Simulation summary

1. junction between LaAlxSc1−xO3 (x = 0.5) and NaNbO3 on LaAl0.5Sc0.5O3(001): a dielectric-dependent hybrid + spin-orbit coupling (remark: this method failed a lab check: barrier for electrons) conduction band offset of NaNbO3 with respect to LaAl0.5Sc0.5O3 -2.949 eV
2. rhodium copper telluride (RhCuTe4) (P2/m, No. 10), +0.8% axial strain in the [100] direction: DFT-r2SCAN (remark: without LO-TO splitting) top zone-centre optical mode 226 1/cm
3. yttrium iron germanide (YFe2Ge2) (I4/mmm, No. 139): DFT-r2SCAN average net Bader charge per Y atom 1.68 e, average net Bader charge per Fe atom 0.17 e, average net Bader charge per Ge atom -1.01 e
4. Sr-Rh-Pd-Zn compound Sr2RhPdZn (Imm2, No. 44): DFT-r2SCAN average net Bader charge per Sr atom 1.27 e, average net Bader charge per Rh atom -1.27 e, average net Bader charge per Pd atom -1.13 e, average net Bader charge per Zn atom -0.15 e